Computed values

Ba2Au4BiSb3 (P-4m2) by r2SCAN+rVV10 → Fermi-level density of states g(EF) in the presence of SOC 0.40 per eV per atom
HfAuZn2 (P4/mmm) by r2SCAN meta-GGA → Hf-5d N(EF) per eV per Hf atom 1.59, Au-5d N(EF) per eV per Au atom 0.16, Zn-3d N(EF) per eV per Zn atom 0.015
Zr3VCN3 (P4/mmm) by DFT-LDA (remark: not the ground state; doubtful: it includes the strain energy of another functional's geometry) → formation energy per atom -1.59 eV atom⁻¹
Cu2NiSn (P4/mmm), uniaxial strain ε = -3% along [110] by r2SCAN meta-GGA → mean transverse normal strain 0.936 %
rutile GeO2 (P42/mnm), Ge vacancy by PBE0 (remark: v_Ge(0) can rearrange into a lower defect; the host may rearrange around v_Ge(0); the host may rearrange around v_Ge(-1); v_Ge can rearrange into a lower defect) → (0/1−) acceptor level above the valence band 2.09 eV
antiperovskite Li3HTe, temperature: 900, bands: hse06, carriers: holes, doping: 19 by phonons at Γ and the response to a field (r2SCAN) → DC dielectric constant specified in the AMSET settings 18.0, effective energy of the polar optical phonons 52 meV
Sc5Mg2 (I4/mmm) by r2SCAN meta-GGA → elastic shear modulus 34.8 GPa, Young modulus 85.1 GPa, Poisson's ratio ν 0.22, theoretical density 2.66 g/cm3, K 51.2 GPa, universal anisotropy factor AU 1.6
LaPdSn2 (P21/m) by r2SCAN meta-GGA → avg. Im ε_inter for λ from 800 to 2500 nm 22
C6H6NO8PrS (P-1) by r2SCAN+rVV10 shifted to the HSE06 gap → long-wavelength limit of the optical refractive index n∞ 1.78, high-frequency dielectric constant 3.16, RI at 589 nm 1.83, birefringence in the long-wavelength limit 0.338, birefringence Δn at 589 nm 0.409, V-number 20
Ti2FeGa (P4/mmm) by r2SCAN meta-GGA → minimum titanium–iron bond distance d_min 2.60 angstrom, minimum titanium–gallium bond distance d_min 2.74 angstrom
CoPd12Au3 (P4/mmm) by r2SCAN meta-GGA → net magnetization 0.26 T, DOS spin polarization at EF -46 %
La4Pd12Ga (Im-3m) by r2SCAN meta-GGA → free-carrier plasma frequency 3.21 eV, r.m.s. Fermi speed 5.40 ×10⁵ m/s, interconnect figure of merit ρλ 31.6 ×10⁻¹⁶ Ω m²